Calculated properties

Crystal & Symmetry & Theory & Remark & Result \\
\hline
Ti$_{2}$Ir$_{2}$Co$_{2}$CdGa & P$\bar{4}$m2, #115 & r2SCAN meta-GGA & doubtful: the run may have ended in a false, metastable or unconverged electronic or spin state & volume 13.9 Å³/atom \\
Y$_{2}$CoNi$_{3}$Si$_{4}$ & P$\bar{4}$m2, #115 & r2SCAN meta-GGA & - & field gradient Vzz (Y) 2.63 ×10²¹ V/m²; field gradient's asymmetry (Y) 0.21; field gradient Vzz (Co) -2.32 ×10²¹ V/m²; field gradient's asymmetry (Co) 0.00; quadrupole coupling size (Co) 23.5 MHz; highest NQR line (Co) 5.05 MHz \\
Ni3PtAl4 & P4/mmm & r2SCAN meta-GGA & - & phonon-limited resistivity at 300 K along the best direction in r2SCAN 10.51 μΩ cm; ratio of the highest to the lowest resistivity by direction in r2SCAN 1.32; phonon-limited resistivity at 77 K by Ziman's formula in r2SCAN 2.27 μΩ cm; rise of the phonon-limited resistivity with temperature at 300 K in r2SCAN 0.352 % per K; Drude lifetime of the electrons at 300 K 9.7 fs; plasma energy in r2SCAN 6.66 eV \\
HfTi$_{3}$Ga$_{4}$Sb$_{4}$ & I4mm, #107 & PET-MAD-S 1.6 (machine-learned potential) & without LO-TO splitting & top optical phonon 247 cm-1 \\